Task: estimate the r²SCAN+rVV10 result for C₄H₉Br₂NO₂Pb₂ (P1̄).
Answer: mean Bader charge (N) -1.14 e, mean Bader charge (H) 0.07 e, mean Bader charge (Pb) 1.31 e, mean Bader charge (C) 0.42 e, mean Bader charge (O) -1.20 e and mean Bader charge (Br) -0.68 e

Q: What does DD-RSH-CAM give for a vacancy on the fluorine sublattice (V_{F}) in CsAu₂F₇ (C2/c) (frac. coords [0.13, 0.03, 0.05], Wyckoff symbol 8f)?
A: The transition level above valence band (+1/0) is 3.89 eV, the transition level below conduction band (+1/0) is 3.88 eV, the transition level above valence band (0/-1) is 6.13 eV and the transition level below conduction band (0/-1) is 1.63 eV.

Task: estimate the rev-vdW-DF2 result for a nanosheet of Mo₂Se₃Te (P2/m) (1L nanosheet).
Answer: cleavage energy 0.4 J/m²

Q: What does r²SCAN+rVV10 give for R-3m PtCoO2(0001) on Pm-3m Pd3Sn(111)?
A: The work of separation is 4.62 J/m², the shortest distance across is 2.77 Å and the contact potential is 0.508 eV.

Q: What does r²SCAN give for Ba₂Mg₁₂Ag₅ (R3̄m)?
A: The interband ε2 (0.5 eV) is 131, the interband ε2 (0.75 eV) is 92, the interband ε2 (1 eV) is 43, the interband ε2 (1.25 eV) is 27, the interband ε2 (1.5 eV) is 18 and the interband ε2 (2 eV) is 16.

Q: What does r²SCAN+rVV10 give for KPbDyBr₆ (P3̄1c) (remark: 4f levels left out)?
A: The energy above hull is 27 meV/atom, the density is 4.49 g/cm³ and the formation energy with spin-orbit coupling is -1.706 eV/atom.

Q: What does r²SCAN give for K2RhCl2F4 (I4/mmm)?
A: The mean Bader basin volume (K) is 20.9 Å³, the mean Bader basin volume (Rh) is 10.9 Å³, the mean Bader basin volume (Cl) is 28.4 Å³ and the mean Bader basin volume (F) is 16.1 Å³.

Task: estimate the r²SCAN+rVV10 result for Sn₂Se₃S (Pm) (evaluated at temperature T = 600 K).
Answer: median free path (heat carriers) 18 nm, median speed (heat carriers) 2.4 km/s and median lifetime (heat carriers) 6.3 ps

Task: estimate the r²SCAN result for Cu₃Zn (Pm3̄m).
Answer: plasma frequency 9.14 eV, rms Fermi velocity 11.6 ×10⁵ m/s and resistivity times mean free path 6.96 ×10⁻¹⁶ Ω m²

Task: estimate the r²SCAN-L result for MnNi6Ga (P-6m2).
Answer: density of states within about 0.2 eV of the Fermi level 0.906 states/eV per atom, spin polarisation near the Fermi level -47.61 % and largest spin moment on one atom 3.501 μB

Q: What does r²SCAN give for Ce₃Mg₂Pt₃Ga (Amm2)?
A: The magnetisation is 0.18 T and the spin polarisation at Fermi level is 46 %.

Q: What does r²SCAN give for YIrB (P2₁2₁2₁)?
A: The calculated band gap is 0.0 eV.

Q: What does HSE give for CoV2S4 (C2/m)?
A: The calculated band gap is 1.0 eV.

Q: What does r²SCAN with HSE06 band edges give for a Dy-on-In substitution in ordered In0.5Ga1.5O3 (P-1)?
A: The unpaired electrons outside 4f shells (charge +1) is 1 and the unpaired electrons outside 4f shells (charge 0) is 0.00.

Task: estimate the PET-OMat-S (machine-learned potential) result for Y₂Co₂SiGe (Imma).
Answer: energy of formation -0.7 eV per atom

Task: estimate the HSE result for La₂Zn₂AsSbO₂ (P4mm) (+2.4% biaxial strain in (001), no Poisson relaxation) (remark: without LO-TO splitting).
Answer: top optical phonon 392 cm⁻¹

Task: estimate the r²SCAN+DMFT at 600 K with a fixed double counting, paramagnetic result for MgRuB₄ (Pbam) (double counting: fixed, kelvin: 600).
Answer: paramagnet's gap by DMFT 0.0 eV, mass enhancement by DMFT 1.10 and electronic heat capacity coefficient γ by DMFT, per formula unit 4.4 mJ/(mol K²)

Task: estimate the r²SCAN result for MoNi₂Rh (I4̄m2).
Answer: electrons per atom (filled shells, Mo 4d) 5.2, band centre from the Fermi level (filled shells, Mo 4d) -3.30 eV, electrons per atom (filled shells, Ni 3d) 8.8, band centre from the Fermi level (filled shells, Ni 3d) -2.05 eV, electrons per atom (filled shells, Rh 4d) 8.2 and band centre from the Fermi level (filled shells, Rh 4d) -3.39 eV

Q: What does r²SCAN give for Cu₄AgBi (F4̄3m) (remark: metallic, and in good metals electrons carry most of the heat)?
A: The bulk over shear modulus is 2.91, the longitudinal sound speed is 3.96 km/s, the transverse sound speed is 1.92 km/s, the mean sound speed is 2.16 km/s, the Debye temperature is 261 K and the minimum lattice thermal conductivity is 0.71 W/(m K).

Task: estimate the r²SCAN+rVV10 result for NCl (Fm3̄m).
Answer: energy of formation 2.4 eV per atom

Q: What does r²SCAN give for NbVCu₂Si₄ (P4mm)?
A: The quadrupole coupling size (V) is 3.58 MHz, the highest NQR line (V) is 0.768 MHz, the field gradient Vzz (Cu) is 1.80 ×10²¹ V/m², the field gradient's asymmetry (Cu) is 0.03, the quadrupole coupling size (Cu) is 9.55 MHz and the highest NQR line (Cu) is 4.78 MHz.

Task: estimate the SevenNet-l3i5 (machine-learned potential) result for Hf₄SnPbAs₆ (I4̄2m) (ε_biax = -0.8% in the (100) plane).
Answer: lowest optical phonon at the zone centre (negative if imaginary) 18.39 cm⁻¹

Task: estimate the r²SCAN+rVV10 result for KSrSmBr₆ (P3̄1c).
Answer: distance to the next valence band 0.01 eV

Task: estimate the r²SCAN result for Ca2Pd3AuAl4 (P-4m2).
Answer: volume 19 Å³ per atom